1. Ir₆FeV [P4/mmm]: r²SCAN V_zz at the V nucleus 0.09 ×10²¹ V/m², V quadrupolar coupling magnitude 0.111 MHz, frequency of the uppermost V NQR line 0.022 MHz, V_zz at the Fe nucleus -0.92 ×10²¹ V/m²
2. Rh2InSi2 [I4/mmm]: r²SCAN mean Bader charge on rhodium atoms -1.35 e, mean Bader charge on indium atoms 0.55 e, mean Bader charge on silicon atoms 1.08 e